Mg4Pd5Au (space group #123) / r²SCAN / unscreened Drude plasma energy 5.68 eV / minimum unscreened plasma energy over polarizations 4.37 eV / negative of the ratio of the real to the imaginary part of the permittivity at 633 nm 0.77 / solar-weighted absorptance of an optically thick sample 30 % / T_lum (film thickness 10 nm) 36 % / width of the hyperbolic region 0.00 eV
Y5Ir2Ag2 (space group Cmce) / r²SCAN / unscreened Drude plasma energy 2.44 eV / minimum unscreened plasma energy over polarizations 2.13 eV / lowest plasmon energy 11.72 eV / negative of the ratio of the real to the imaginary part of the permittivity at 633 nm 0.28 / solar-weighted absorptance of an optically thick sample 43 % / T_lum (film thickness 10 nm) 28 %
NiPtIn4 (space group P4/mmm) / r²SCAN / unscreened Drude plasma energy 7.27 eV / minimum unscreened plasma energy over polarizations 7.03 eV / lowest plasmon energy 12.63 eV / negative of the ratio of the real to the imaginary part of the permittivity at 633 nm 0.47 / solar-weighted absorptance of an optically thick sample 28 % / T_lum (film thickness 10 nm) 33 %
VFeRh2 (space group I4/mmm) / r²SCAN / unscreened Drude plasma energy 4.90 eV / minimum unscreened plasma energy over polarizations 4.82 eV / lowest plasmon energy 10.54 eV / negative of the ratio of the real to the imaginary part of the permittivity at 633 nm 0.02 / solar-weighted absorptance of an optically thick sample 34 % / T_lum (film thickness 10 nm) 10 %
Sc3Zn3O (space group #227) / r²SCAN / unscreened Drude plasma energy 1.67 eV / lowest plasmon energy 13.19 eV / negative of the ratio of the real to the imaginary part of the permittivity at 633 nm 0.29 / solar-weighted absorptance of an optically thick sample 46 % / T_lum (film thickness 10 nm) 35 % / mean interband ε″ (800–2500 nm) 35